First-principles data

At the the study of a defect (r2SCAN, against HSE06's band edges) level, a Zn interstitial defect in Hf<sub>3</sub>GeO<sub>8</sub> (I-42m) shows a defect formation energy E<sub>f</sub> (E<sub>F</sub> at midgap, most favorable chemical potentials) of 3.74 eV and a formation energy of the interstitial with the Fermi level at midgap, referenced to the pure element of 3.17 eV. At the the study of a defect (r2SCAN, against HSE06's band edges) level, interstitial Cl in Ga7AlO12 (P-1) shows a defect formation energy E<sub>f</sub> (E<sub>F</sub> at midgap, most favorable chemical potentials) of 5.38 eV and a formation energy of the interstitial with the Fermi level at midgap, referenced to the pure element of 4.18 eV. According to the study of a defect (r2SCAN, against HSE06's band edges), interstitial I in LuBiO4 (P4/nbm) has a defect formation energy E<sub>f</sub> (E<sub>F</sub> at midgap, most favorable chemical potentials) of 2.06 eV and a formation energy of the interstitial with the Fermi level at midgap, referenced to the pure element of 0.68 eV. According to the study of a defect (r2SCAN, against HSE06's band edges), Cu on Zn's site in ZnO2 (Pa-3) has a defect formation energy E<sub>f</sub> (E<sub>F</sub> at midgap, most favorable chemical potentials) of -0.24 eV. At the the study of a defect (r2SCAN, against HSE06's band edges) level, a Mn atom occupying a Ga lattice site in Ga<sub>4</sub>As<sub>3</sub>P (P-43m) shows a defect formation energy E<sub>f</sub> (E<sub>F</sub> at midgap, most favorable chemical potentials) of 0.47 eV. At the the study of a defect (r2SCAN, against HSE06's band edges) level, a Ga atom occupying a Si lattice site in 6H-carborundum (P6<sub>3</sub>mc) shows a defect formation energy E<sub>f</sub> (E<sub>F</sub> at midgap, most favorable chemical potentials) of 1.31 eV. According to the study of a defect (r2SCAN, against HSE06's band edges), a Mo atom occupying a Si lattice site in tetragonal silicon(IV) sulfide (I-42d) has a defect formation energy E<sub>f</sub> (E<sub>F</sub> at midgap, most favorable chemical potentials) of 2.30 eV. At the the study of a defect (r2SCAN+rVV10, against HSE06's band edges, with one trapped carrier's self-interaction removed) level, Si on Se's site in Cd3BeSe4 (P-43m) shows a defect formation energy E<sub>f</sub> (E<sub>F</sub> at midgap, most favorable chemical potentials) of 2.57 eV. At the the study of a defect (r2SCAN, against HSE06's band edges) level, a N interstitial defect in AlZn<sub>2</sub>CuSe<sub>4</sub> (I-42m) shows a defect formation energy E<sub>f</sub> (E<sub>F</sub> at midgap, most favorable chemical potentials) of 3.84 eV and a formation energy of the interstitial with the Fermi level at midgap, referenced to the pure element of 2.81 eV. According to the study of a defect (r2SCAN, against HSE06's band edges), a P atom occupying a S lattice site in GaBe<sub>2</sub>CuS<sub>4</sub> (I-4) has a defect formation energy E<sub>f</sub> (E<sub>F</sub> at midgap, most favorable chemical potentials) of 0.96 eV. At the the study of a defect (r2SCAN, against HSE06's band edges) level, a H interstitial defect in zinc-blende GeSi (F-43m) shows a defect formation energy E<sub>f</sub> (E<sub>F</sub> at midgap, most favorable chemical potentials) of 2.11 eV. At the the study of a defect (r2SCAN, against HSE06's band edges) level, a Zn interstitial defect in AlHg<sub>2</sub>CuSe<sub>4</sub> (I-4) shows a defect formation energy E<sub>f</sub> (E<sub>F</sub> at midgap, most favorable chemical potentials) of 1.10 eV and a formation energy of the interstitial with the Fermi level at midgap, referenced to the pure element of -0.08 eV. According to the study of a defect (r2SCAN, against HSE06's band edges), a Ca interstitial defect in Si(CN<sub>2</sub>)<sub>2</sub> (silicon dicarbodiimide) (Pn-3m) has a defect formation energy E<sub>f</sub> (E<sub>F</sub> at midgap, most favorable chemical potentials) of 3.94 eV and a formation energy of the interstitial with the Fermi level at midgap, referenced to the pure element of -0.16 eV. At the the study of a defect (r2SCAN, against HSE06's band edges) level, P on S's site in KYMgSeS2 (R3m) shows a defect formation energy E<sub>f</sub> (E<sub>F</sub> at midgap, most favorable chemical potentials) of 1.15 eV.